Simulation summary

B$_2$CuIr$_4$ (space group C2/m, No. 12) | r2SCAN meta-GGA | ΔH$_f$: -0.12 eV atom⁻¹
FeSiS (space group P21/c) | DFT (PBE) | ΔH$_f$: -0.39 eV atom⁻¹
ScTiWReC4 (space group P3m1) | r2SCAN meta-GGA | ΔH$_f$: -0.49 eV atom⁻¹
F$_6$FeRu (space group P2$_1$/c, No. 14) | r2SCAN+rVV10 | ΔH$_f$: -2.25 eV atom⁻¹
AgCaN (space group P4/mmm, No. 123) | r2SCAN meta-GGA | ΔH$_f$: -0.36 eV atom⁻¹
Cl$_4$CrHK$_2$ (space group P4/mmm, No. 123) | r2SCAN+U | ΔH$_f$: -1.59 eV atom⁻¹
TaAs2 (space group C2/m) | DFT (PBE) (remark: doubtful: it includes the strain energy of another functional's geometry) | ΔH$_f$: -0.47 eV atom⁻¹
CMoSiW (space group P3m1, No. 156) | AM05 | ΔH$_f$: -0.12 eV atom⁻¹
MoRe2B (space group Cmcm) | r2SCAN meta-GGA | ΔH$_f$: -0.28 eV atom⁻¹
AlLi$_2$Zn (space group F$\bar{4}$3m, No. 216), superlattice with a 1 + 1 repeat | DFT (PBEsol) | ΔH$_f$: -0.22 eV atom⁻¹
AsLuO$_4$ (space group I4$_1$/amd, No. 141) | r2SCANh | ΔH$_f$: -2.60 eV atom⁻¹
CaK$_2$O$_{12}$P$_4$ (space group I$\bar{4}$, No. 82) | r2SCAN meta-GGA | ΔH$_f$: -2.55 eV atom⁻¹
TaTe$_6$Ti$_2$ (space group P$\bar{3}$1m, No. 162) | r2SCAN+rVV10 | ΔH$_f$: -0.68 eV atom⁻¹
PbF3 (space group P42/mcm) | r2SCAN meta-GGA | ΔH$_f$: -2.30 eV atom⁻¹
HgSe$_2$Zn (space group P3m1, No. 156) | SCAN (remark: doubtful: it includes the strain energy of another functional's geometry) | ΔH$_f$: -0.46 eV atom⁻¹
WC-type SeZr (space group P$\bar{6}$m2, No. 187) | r2SCAN+rVV10 | ΔH$_f$: -1.59 eV atom⁻¹
BaN$_3$Re (space group Cmcm, No. 63), spin polarisation off | DFT (PBE) | ΔH$_f$: -0.40 eV atom⁻¹
AlGa$_3$P$_4$ (space group P$\bar{4}$m2, No. 115) | DFT (PBE) | ΔH$_f$: -0.48 eV atom⁻¹
MnSn$_2$ (space group I4/mcm, No. 140) | DFT (PBE) | ΔH$_f$: 0.03 eV atom⁻¹; vs lab value: formation enthalpy -27.4 kJ/mol (tetragonal, 298 K)
GaSiSr (space group P$\bar{6}$m2, No. 187) | DFT (PBE) | ΔH$_f$: -0.46 eV atom⁻¹
L12 HfIr$_3$ | r2SCAN meta-GGA | ΔH$_f$: -0.85 eV atom⁻¹
Nb3Sb (space group Pm-3n) | DFT (PBE) (remark: doubtful: it includes the strain energy of another functional's geometry) | ΔH$_f$: -0.30 eV atom⁻¹
AgCr$_2$LiO$_4$ (space group P$\bar{3}$m1, No. 164) | r2SCAN meta-GGA | ΔH$_f$: -2.04 eV atom⁻¹
CrSeBr (space group I41md) | DFT (PBE) | ΔH$_f$: -0.65 eV atom⁻¹